{"compound": "SrCuSn2Si", "space_group": "I4mm", "method": "PBEsol", "lowest q = 0 optical phonon frequency ν_opt (minus sign if imaginary) [1/cm]": 86.09}
{"compound": "Y2PtAu", "space_group": "P21/m", "method": "r2SCAN", "L*": 74, "CIE 1976 a* coordinate": 8, "CIE b*": 7, "C*ab": 10}
{"compound": "V3CrC4", "space_group": "P4/mmm", "method": "RPA@r²SCAN", "formation enthalpy [eV atom⁻¹]": -0.33}
{"compound": "AcRu2B2", "space_group": "Fddd", "method": "r2SCAN", "nearest-neighbour bond length d(Ru–B) [angstrom]": 2.13, "nearest-neighbour bond length d(Ac–B) [angstrom]": 3.07}